Simulation summary

Crystal; Symmetry; Method; Result
YTi2Ni9; P4/mmm; r²SCAN; "electric field gradient V_zz at Y -1.15 ×10²¹ V/m²; η_Q(Y) 0.00; electric field gradient V_zz at Ti -0.34 ×10²¹ V/m²; η_Q(Ti) 0.00; Ti quadrupolar coupling constant C_Q (absolute value) 2.04 MHz; max. NQR freq. (Ti) 0.436 MHz"
Ag4InSb; F-43m; r²SCAN; "electric field gradient V_zz at Ag -10.4 ×10²¹ V/m²; η_Q(Ag) 0.00; electric field gradient V_zz at In 0.00 ×10²¹ V/m²; electric field gradient V_zz at Sb 0.00 ×10²¹ V/m²"
Sc2Cu2Zn3; C2/m; r²SCAN; "electric field gradient V_zz at Sc 0.62 ×10²¹ V/m²; η_Q(Sc) 0.07; Sc quadrupolar coupling constant C_Q (absolute value) 3.29 MHz; max. NQR freq. (Sc) 0.704 MHz; electric field gradient V_zz at Cu 3.52 ×10²¹ V/m²; η_Q(Cu) 0.64"
CaNiAl3; P2_1/m; r²SCAN; "electric field gradient V_zz at Ca 2.54 ×10²¹ V/m²; η_Q(Ca) 0.03; Ca quadrupolar coupling constant C_Q (absolute value) 2.50 MHz; max. NQR freq. (Ca) 0.536 MHz; electric field gradient V_zz at Ni 1.81 ×10²¹ V/m²; η_Q(Ni) 0.90"
Fr2NiH6; Fm-3m; r²SCAN; "electric field gradient V_zz at Fr 0.00 ×10²¹ V/m²; electric field gradient V_zz at Ni 0.00 ×10²¹ V/m²; electric field gradient V_zz at H 1.19 ×10²¹ V/m²; η_Q(H) 0.00; H quadrupolar coupling constant C_Q (absolute value) 0.082 MHz; max. NQR freq. (H) 0.062 MHz"
SrNiIn; Pnma; r²SCAN; "electric field gradient V_zz at Sr 3.11 ×10²¹ V/m²; η_Q(Sr) 0.10; Sr quadrupolar coupling constant C_Q (absolute value) 22.9 MHz; max. NQR freq. (Sr) 3.82 MHz; electric field gradient V_zz at Ni 1.69 ×10²¹ V/m²; η_Q(Ni) 0.26"
La4GaGe2; I-42d; r²SCAN; "electric field gradient V_zz at La -8.90 ×10²¹ V/m²; η_Q(La) 0.10; La quadrupolar coupling constant C_Q (absolute value) 44.3 MHz; max. NQR freq. (La) 9.49 MHz; electric field gradient V_zz at Ga -0.74 ×10²¹ V/m²; η_Q(Ga) 0.00"
Y5As4Te; C2/m; r²SCAN+rVV10; "electric field gradient V_zz at Te -2.07 ×10²¹ V/m²; η_Q(Te) 0.80"
KAg2SbSe4; I-42m; r²SCAN+rVV10; "electric field gradient V_zz at K 0.34 ×10²¹ V/m²; η_Q(K) 0.00; K quadrupolar coupling constant C_Q (absolute value) 0.498 MHz; max. NQR freq. (K) 0.249 MHz; electric field gradient V_zz at Ag 9.46 ×10²¹ V/m²; η_Q(Ag) 0.00"
MgTi2MnIr2Al2; P-4m2; r²SCAN; "electric field gradient V_zz at Mg -0.04 ×10²¹ V/m²; electric field gradient V_zz at Ti 0.98 ×10²¹ V/m²; η_Q(Ti) 0.88; Ti quadrupolar coupling constant C_Q (absolute value) 5.85 MHz; max. NQR freq. (Ti) 1.15 MHz; electric field gradient V_zz at Mn -0.17 ×10²¹ V/m²"
Ta2Rh2InSb; I-42d; r²SCAN; "electric field gradient V_zz at Ta 6.62 ×10²¹ V/m²; η_Q(Ta) 0.97; Ta quadrupolar coupling constant C_Q (absolute value) 507 MHz; max. NQR freq. (Ta) 97.6 MHz; electric field gradient V_zz at Rh 3.03 ×10²¹ V/m²; η_Q(Rh) 0.89"
LaNi2Si; Cmcm; r²SCAN; "electric field gradient V_zz at La -6.26 ×10²¹ V/m²; η_Q(La) 0.79; La quadrupolar coupling constant C_Q (absolute value) 31.2 MHz; max. NQR freq. (La) 6.24 MHz; electric field gradient V_zz at Si 0.44 ×10²¹ V/m²; η_Q(Si) 0.43"
BiGe5Te4; I4/mmm; r²SCAN+rVV10; "electric field gradient V_zz at Bi -35.5 ×10²¹ V/m²; η_Q(Bi) 0.00; Bi quadrupolar coupling constant C_Q (absolute value) 362 MHz; max. NQR freq. (Bi) 60.4 MHz"
Ti2CrFeIr2Al2; P-4m2; r²SCAN; "electric field gradient V_zz at Ti -1.34 ×10²¹ V/m²; η_Q(Ti) 0.94; Ti quadrupolar coupling constant C_Q (absolute value) 7.99 MHz; max. NQR freq. (Ti) 1.55 MHz; electric field gradient V_zz at Cr -1.02 ×10²¹ V/m²"
MnRhGa; P6_3/mmc; r²SCAN; "electric field gradient V_zz at Ga 6.79 ×10²¹ V/m²; η_Q(Ga) 0.00; Ga quadrupolar coupling constant C_Q (absolute value) 28.1 MHz; max. NQR freq. (Ga) 14.0 MHz"
Ca5Si2N6; C2/c; r²SCAN; "electric field gradient V_zz at Si 3.07 ×10²¹ V/m²; η_Q(Si) 0.75"